DFT results

TiTaB4 (space group #119) was studied in DFT (r2SCAN), where its states at the Fermi level equals 0.21 per eV per atom.
Within BEEF-vdW, MgMnRu2 (space group #166) (-1.5% (0001) biaxial strain) is found to have a net moment of 0.0 μB/atom.
Within r2SCAN with HSE06's shift, amorphous Si81N12O7 (at.%, 2.475 g/cc) (remark: a learned potential made the glass; this method failed a lab check: refractive index) is found to have a refractive index at 633 nm of 3.827.
Substitutional N on the S site in Na2CeSb2S6 (space group #12) (on the 8j site with fractional coordinates 0.24, 0.17, 0.73) was studied in r2SCAN+rVV10 with HSE06 band edges (remark: further charges may be stable), where its transition level above valence band (+1/-1) equals 0.19 eV and its transition level below conduction band (+1/-1) equals 1.28 eV.
Within DFT (r2SCAN), CaPdVO5 (space group #2) (temp. 300 K) is found to have a median free path (heat carriers) of 10 nm, a median speed (heat carriers) of 2.9 km/s and a median lifetime (heat carriers) of 3.6 ps.
Nb3SeS3 (space group #176) was studied in DFT (r2SCAN), where its mean interband ε2 from 800 to 2500 nm equals 8.6.
Within r2SCAN+U+rVV10, Rb2SnVI6 (space group #225) is found to have a sizes of spin moments (with spin-orbit coupling, V) of 2.71 μB.
Within r2SCAN+U, NiNpMoO6 (space group #163) is found to have a sizes of spin moments (with spin-orbit coupling, Ni) of 1.65 μB, a sizes of spin moments (with spin-orbit coupling, Np) of 1.20 μB, a sizes of spin moments (with spin-orbit coupling, Mo) of 1.05 μB and a net spin moment (with spin-orbit coupling) of 0.93 μB per formula unit.
Within CCSD(T) embedded in RPA+, diffusion of interstitial C in diindium trioxide (bixbyite, q=+4) (remark: this method missed its lab check) is found to have a migration barrier (in all three dimensions) of 1.81 eV.
BaRhPF (space group #129) was studied in DFT (r2SCAN), where its spin polarisation of current equals 28 %.
CoPt6Al (space group P4/mmm) was studied in DFT (r2SCAN) (remark: metallic, and in good metals electrons carry most of the heat), where its bulk over shear modulus equals 2.73, its longitudinal sound speed equals 4.53 km/s, its transverse sound speed equals 2.25 km/s, its mean sound speed equals 2.52 km/s, its Debye temperature equals 307 K and its minimum lattice thermal conductivity equals 0.84 W/(m K).
Within r2SCAN+rVV10 shifted to the HSE06 gap, C12H8CdN8S2 (space group P-1) is found to have an onset of direct absorption at 1 per μm of 4.55 eV, a computed onset above band gap of 0.29 eV, an onset of direct absorption at 10 per μm of 4.74 eV, a direct absorption at 589 nm of 0.00 per μm and an efficiency of an ideal solar cell 0.5 μm thick by direct absorption of 0.0 %.
Within r2SCAN+rVV10 with HSE06 band edges, Pm-3m BaZrO3(100) on R3m CsGeI3(11-20), fit 2 is found to have a valence offset (film less substrate) of -0.487 eV and a conduction offset (film less substrate) of 3.12 eV.
Within hybrid DFT (HSE06), RbAgLaBr5 (space group #15) is found to have a computed least direct gap of 4.40 eV, a computed band gap with spin-orbit coupling of 4.34 eV and a computed least direct gap with spin-orbit coupling of 4.34 eV.
Within r2SCAN+rVV10, the Ag7Hg4AlSn3TcTe8Se8 (-111) surface (space group #1) (remark: may be polar) is found to have a surface energy of 0.4 J/m2.
MnSnRuO6 (space group #102) was studied in hybrid DFT (HSE06), where its electronic permittivity equals 7.19, its refractive index equals 2.68, its birefringence equals 0.252, its reflectance below the gap equals 0.208 and its electronic polarisability equals 15.5 Å³ per formula unit.
Within DFT (LDA), YInPt2O7 (space group #74) is found to have a hole mass (harmonic mean over directions) of 1.459 m_e.
Within r2SCANh, spinel zinc chromite is found to have a bulk modulus of 206 GPa. Experimentally, it has a bulk modulus of 183.1 GPa (spinel).
Within r2SCAN with HSE06 band edges, substitutional F on the O site in barium pentatitanate (space group #14) (crystallographic site 4e, x/a = 0.21, y/b = 0.57, z/c = 0.67) (remark: further charges may be stable) is found to have a unpaired electrons (charge +1) of 0.00 and a unpaired electrons (charge 0) of 1.
Within DFT (r2SCAN), TaNi6Sn (space group P4/mmm) is found to have a density of states within about 0.2 eV of the Fermi level of 0.551 states/eV per atom.
Within DFT (r2SCAN), TaVSb4 (space group #8) (remark: With all its spins parallel, the crystal lies 0.41 meV per spin above this order in r2SCAN, which is far less than in the model. So its spins don't follow the model, and none of these values can be relied on) is found to have a mean spins within spheres (V) of 0.53 μB.
Within DFT (r2SCAN), FePSe (space group #14) is found to have a mean Bader charge (Fe) of 0.47 e, a mean Bader charge (P) of -0.11 e and a mean Bader charge (Se) of -0.36 e.
CsPbCrCl6 (space group P312) was studied in r2SCAN+U+rVV10, where its computed least direct gap equals 2.53 eV and its computed band gap with spin-orbit coupling equals 2.48 eV.
LiCa5Mg9P9S (space group P3m1) (gap: G0W0, wavelength: 589, thickness: 500) was studied in r2SCAN with independent particles and G0W0's gap, where its spread of the onset of absorption between polarisations equals 0.01 eV, its absorption coefficient at 589 nm equals 0.00 per μm, its limiting solar efficiency of a film 500 nm thick equals 0.3 % and its electronic permittivity by independent particles equals 6.10.